DFT results

Crystal & Symmetry & Functional & Result \\
\hline
TiNiIrAl & F-43m & r²SCAN & volume 13.5 Å³/atom \\
tetragonal Ga$_3$Pd$_4$Y$_2$Zn & No. 115 & r²SCAN & colour CIELAB (L*) 82; colour CIELAB (a*) 0.00; colour CIELAB (b*) 21; colour CIELAB (C*) 21 \\